Q: What does MS0 give for TiNiSb in P4/nmm, tetragonal?
A: The cell volume (6 atoms) is 98.37 Å³.

Q: What does DFT (r2SCAN) give for VSnGe in P3212, trigonal?
A: The cell volume is 154.5 Å³, the number of atoms in the cell is 9 and the volume per atom is 17.17 Å³.

Q: What does HISS give for Sc2InAl2N5 in C2/m, monoclinic?
A: The cell volume is 204.9 Å³ and the number of atoms in the cell is 20.

Q: What does DFT (r2SCAN) give for Mg2NiPt9 in P4/mmm, tetragonal?
A: The cell volume is 178.3 Å³ and the number of atoms in the cell is 12.

Task: estimate the DFT (r2SCAN) result for CaAuInAl in Cmc21, orthorhombic.
Answer: cell volume 346.9 Å³, number of formula units Z 4 and volume per atom 21.68 Å³

Q: What does B1WC give for ZnAlBTe4 in I-4, tetragonal?
A: The cell volume (14 atoms) is 383.0 Å³ and the volume per atom is 27.36 Å³.

Q: What does DFT (r2SCAN) give for AuSb8 in P-3m1, trigonal?
A: The cell volume is 260.8 Å³, the number of formula units Z is 1 and the volume per atom is 28.98 Å³.

Task: estimate the r2SCAN+D3(BJ)-ATM result for SbScSeSTe in Cm, monoclinic.
Answer: cell volume 543.4 Å³ and number of atoms in the cell 20

Task: estimate the r2SCAN+rVV10 result for La4RuZn2 in C2/m.
Answer: cell volume (14 atoms) 355.8 Å³

Task: estimate the OFR2 result for KTmO2 in R-3m, rhombohedral.
Answer: cell volume (hexagonal axes, 12 atoms) 183.8 Å³

Q: What does DFT (PBE) give for HfAl2 in Fd-3m, cubic?
A: The cell volume (Z = 8) is 416.6 Å³.

Q: What does SevenNet-l3i5 (machine-learned potential) give for USb in Pm-3m?
A: The cell volume is 51.90 Å³ and the number of formula units Z is 1.

Q: What does SevenNet-0+D3(BJ) (machine-learned potential) give for Bi3SbS4Br4 in P1, triclinic?
A: The cell volume is 323.5 Å³ and the number of atoms in the cell is 12.

Q: What does r2SCAN+rVV10 give for 1T-TiSeS?
A: The cell volume (Z = 1) is 62.07 Å³ and the volume per atom is 20.69 Å³.

Q: What does SevenNet-l3i5 (machine-learned potential) give for HfRuSi in F-43m, cubic?
A: The cell volume is 218.9 Å³ and the number of formula units Z is 4.

Q: What does DFT (LDA) give for LiAg2 in Fd-3m, cubic?
A: The cell volume (24 atoms) is 431.0 Å³ and the volume per atom is 17.96 Å³.

Q: What does optB86b-vdW give for HgSnF8 in Cmmm, orthorhombic?
A: The cell volume (Z = 2) is 302.4 Å³.

Task: estimate the DFT (r2SCAN) result for ZrPt8 in I4/mmm, tetragonal.
Answer: cell volume 283.6 Å³ and number of atoms in the cell 18

Task: estimate the DFT (PBEsol) result for Sr2SnNbO6 in P4/mmm, tetragonal.
Answer: cell volume 133.8 Å³ and number of formula units Z 1

Task: estimate the DFT (PBE) result for CdMgSSe in Pmm2, orthorhombic.
Answer: cell volume 105.1 Å³ and number of formula units Z 1

Task: estimate the DFT (PBEsol) result for cobalt(II) telluride in P63/mmc, hexagonal.
Answer: cell volume 66.84 Å³ and number of formula units Z 2

Q: What does PBE+D3(BJ) give for Ge5SiP6 in Cm?
A: The cell volume (Z = 2) is 470.7 Å³ and the volume per atom is 19.61 Å³.

Task: estimate the DFT (PBEsol) result for Cu3Zn2Ga in P4/mmm.
Answer: cell volume 75.30 Å³ and number of formula units Z 1

Q: What does r2SCAN+U+rVV10 give for TlMnO(OH)3 in C2, monoclinic?
A: The cell volume (36 atoms) is 393.5 Å³.